Simulation summary

We ran rVV10 on P (#166) and found that its cell volume (hexagonal axes) is 617.0 Å³, its number of atoms in the cell is 24 and its volume per atom is 25.71 Å³.
We ran r²SCAN on VCrIr₆ (#123) and found that its cell volume (Z = 1) is 110.6 Å³.
When MnCu₁₄Zn (#38) is calculated with r²SCAN, the cell volume (32 atoms) is 377.3 Å³.
When SnO (#36) is calculated with rev-vdW-DF2, the cell volume is 287.5 Å³ and the number of formula units Z is 8.
When Ga₃Al₂Sb₂As₃ (#44) is calculated with PBE, the cell volume is 521.6 Å³ and the number of formula units Z is 2.
When W₂MoS₆ (#8) is calculated with HSE06+D3(BJ), the cell volume (Z = 2) is 300.2 Å³.
When NaCa₃Sn₈P₈ (#166) is calculated with r²SCAN, the cell volume (hexagonal axes) is 1453 Å³ and the number of formula units Z is 3.
We ran r²SCAN on RbSr4(BO3)3 (Ama2) and found that its cell volume is 922.1 Å³ and its number of formula units Z is 4.